DFT results

r²SCAN run on Cd₃BeS₄ in I4̄2m, no. 121 finished: conduction-band effective mass = 0.22 m0
r2SCAN+rVV10 run on C₁₈H₁₃BrSe in P1̄, no. 2 finished: conduction-band effective mass = 12.00 m0
r²SCAN run on MgTeO₄ in P2/c, no. 13 finished: conduction-band effective mass = 0.40 m0
r²SCAN run on MgCdZnSe₃ in P3m1, no. 156 finished: conduction-band effective mass = 0.14 m0
r²SCAN run on MgSi₂O₅ in Cmcm, no. 63 finished: conduction-band effective mass = 0.46 m0
DFT-LDA run on NbOBr₂ in P1̄, no. 2, nanosheet, layer number N = 1 finished: conduction-band effective mass = 0.66 m0
r²SCAN run on Ba₂Sr₂Bi₂O in I4/mmm, no. 139 finished: conduction-band effective mass = 0.25 m0
r2SCAN+rVV10 run on Rb2CdSnCl6 in R-3 finished: conduction-band effective mass = 0.41 m0
r²SCAN run on Rb₂PbHf₃O₈ in R3m, no. 160 finished: conduction-band effective mass = 1.10 m0
r²SCAN run on La2AmO5 in C2/c finished: conduction-band effective mass = 12.00 m0
r²SCAN run on 8-MnP₄ finished: conduction-band effective mass = 1.50 m0
GGA-PBEsol run on CsS3Br in R3m, on the lattice of CsS3Cl (remark: doubtful) finished: conduction-band effective mass = 6.11 m0
LDA (VWN) run on Sr2SH2 in I4/mmm finished: conduction-band effective mass = 0.43 m0
GGA-PBEsol run on CsRbKCu3AsP in R3m, 2 + 2 superlattice finished: conduction-band effective mass = 0.50 m0
r2SCAN+rVV10 run on C4H4O2 in P21 finished: conduction-band effective mass = 2.00 m0
DFT-LDA run on Cd₄Al₂AsPN₈ in Pm, no. 6 finished: conduction-band effective mass = 0.24 m0
r2SCAN+U run on K₄Cr₂O₇ in C2, no. 5 finished: conduction-band effective mass = 26.00 m0
r2SCAN+rVV10 run on C₁₀H₈ClN₃O₄ in P1̄, no. 2 finished: conduction-band effective mass = 1.90 m0
r2SCAN+rVV10 run on Cs₃CeSc₂S₆ in C2/m, no. 12 finished: conduction-band effective mass = 0.62 m0
r²SCAN run on marcasite-type NiSe₂ finished: conduction-band effective mass = 1.10 m0
GGA-PBEsol run on ordered Sc₂Te₂.₅Se₀.₅ in C2, no. 5 (remark: doubtful: the gap is so narrow that the bands may be inverted) finished: conduction-band effective mass = 0.63 m0
r²SCAN run on Zr₂Ni₂InSb in Pm, no. 6 finished: conduction-band effective mass = 0.68 m0
r²SCAN run on SrLaAgSTe₂ in Cmcm, no. 63 finished: conduction-band effective mass = 0.61 m0
r2SCAN+rVV10 run on CdZn₄Te₄S in Imm2, no. 44 finished: conduction-band effective mass = 0.13 m0
GGA-PBEsol run on BeZnS₂ in Pmc2₁, no. 26 (remark: doubtful) finished: conduction-band effective mass = 0.40 m0
r²SCAN run on AlGa₂B₂P₅ in Imm2, no. 44 finished: conduction-band effective mass = 0.35 m0
r2SCAN+rVV10 run on CeTeCl in P4/nmm finished: conduction-band effective mass = 1.50 m0
r2SCAN+rVV10 run on AsTeAt in P3m1, no. 156 finished: conduction-band effective mass = 0.25 m0
r2SCAN+rVV10 run on HgGaAlSe₄ in I4̄, no. 82 finished: conduction-band effective mass = 0.19 m0
r2SCAN+rVV10 run on AgScCl4 in C2/m finished: conduction-band effective mass = 1.90 m0
r2SCAN+rVV10 run on C8H8N6NiS2 in P21/c finished: conduction-band effective mass = 15.00 m0
r²SCAN run on ternary skutterudite Ge₃Ir₂Se₃ in R3̄, no. 148 finished: conduction-band effective mass = 0.44 m0